{"formula": "tetragonal Mo5Si3(100)/cubic OsSi(100) interface", "xc": "r²SCAN+rVV10", "closest atomic contact across the interface [Å]": 2.43, "interface dipole potential [eV]": -0.65}
{"formula": "rutile RuO2(110)/orthorhombic RuAs2(101) interface", "xc": "r²SCAN+rVV10", "closest atomic contact across the interface [Å]": 1.85, "interface dipole potential [eV]": 0.49}
{"formula": "orthorhombic Pd7Se4(100)/orthorhombic AlGaN2(100) [wurtzite (11-20)] interface", "xc": "r²SCAN+rVV10", "closest atomic contact across the interface [Å]": 2.13}